Simulation summary

crystal	symmetry	theory	result
GdRhIn2	Cmcm	r²SCAN	ρλ along the worst axis 17.2 ×10⁻¹⁶ Ω m²; charge-current spin polarization Pj -1 %
CaNiSi	P21/c	r²SCAN	ρλ along the worst axis 51.4 ×10⁻¹⁶ Ω m²
Hf2TiNi2Rh2As4	Pm	r²SCAN	ρλ along the worst axis 55.7 ×10⁻¹⁶ Ω m²
NiRh2Zn	P4/mmm	r²SCAN	ρλ along the worst axis 11.7 ×10⁻¹⁶ Ω m²
Zr3Mn2Al	P4/mmm	r²SCAN	ρλ along the worst axis 34.4 ×10⁻¹⁶ Ω m²
La5Zn2Ga5	C2/m	r²SCAN	ρλ along the worst axis 34.6 ×10⁻¹⁶ Ω m²
La2ScPd4Sb3	P-4m2	r²SCAN	ρλ along the worst axis 60.0 ×10⁻¹⁶ Ω m²
ScPd2Si2	Cmc21	r²SCAN	ρλ along the worst axis 21.4 ×10⁻¹⁶ Ω m²
Ti4ZnAl11	P4mm	r²SCAN	ρλ along the worst axis 48.3 ×10⁻¹⁶ Ω m²
V6MoGe	Cmmm	r²SCAN	ρλ along the worst axis 20.7 ×10⁻¹⁶ Ω m²
TeSe	I4/mmm	r2SCAN+rVV10	ρλ along the worst axis 275 ×10⁻¹⁶ Ω m²
Ho2NiGe6	Amm2	r²SCAN	ρλ along the worst axis 60.0 ×10⁻¹⁶ Ω m²
Fe2RhPd5	Pbam	r²SCAN	ρλ along the worst axis 12.9 ×10⁻¹⁶ Ω m²; charge-current spin polarization Pj 54 %
CsCu4Se3	P4/mmm	r²SCAN	ρλ along the worst axis 131 ×10⁻¹⁶ Ω m²
NaHgIn	P-6m2	r²SCAN	ρλ along the worst axis 19.1 ×10⁻¹⁶ Ω m²
CaMg11Al	C2/m	r²SCAN	ρλ along the worst axis 18.6 ×10⁻¹⁶ Ω m²
Y6Si2Te3S	C2/m	r2SCAN+rVV10	ρλ along the worst axis 42.5 ×10⁻¹⁶ Ω m²
Cu11Ga9	C2/m	r²SCAN	ρλ along the worst axis 15.3 ×10⁻¹⁶ Ω m²
CaLa3Ir	P21	r²SCAN	ρλ along the worst axis 54.9 ×10⁻¹⁶ Ω m²
Y2Pd3Al5	Ibam	r²SCAN	ρλ along the worst axis 47.0 ×10⁻¹⁶ Ω m²
YSc2Au2	P4/mbm	r²SCAN	ρλ along the worst axis 19.1 ×10⁻¹⁶ Ω m²; charge-current spin polarization Pj -5 %
Ca2Zn4GaSi3	P-4m2	r²SCAN	ρλ along the worst axis 112 ×10⁻¹⁶ Ω m²
Sr2Au6Al3	R-3c	r²SCAN	ρλ along the worst axis 28.0 ×10⁻¹⁶ Ω m²
Ca2Ni2Sn3	C2/m	r²SCAN	ρλ along the worst axis 21.9 ×10⁻¹⁶ Ω m²
Zr2MnB2	P4/mbm	r²SCAN	ρλ along the worst axis 21.1 ×10⁻¹⁶ Ω m²
TiNbSnB	P-6m2	r²SCAN	ρλ along the worst axis 67.1 ×10⁻¹⁶ Ω m²
Ni7GaB2	I4/mmm	r²SCAN	ρλ along the worst axis 19.4 ×10⁻¹⁶ Ω m²; charge-current spin polarization Pj -5 %
Ag2CrO2	P-3m1	r2SCAN+U	ρλ along the worst axis 26.8 ×10⁻¹⁶ Ω m²; charge-current spin polarization Pj -23 %
CaScTaIr2	I-4m2	r²SCAN	ρλ along the worst axis 24.8 ×10⁻¹⁶ Ω m²
NbV6W5	Immm	r²SCAN	ρλ along the worst axis 6.91 ×10⁻¹⁶ Ω m²
VMo15	Cmmm	r²SCAN	ρλ along the worst axis 7.54 ×10⁻¹⁶ Ω m²
VCrC	Fdd2	r²SCAN	ρλ along the worst axis 17.4 ×10⁻¹⁶ Ω m²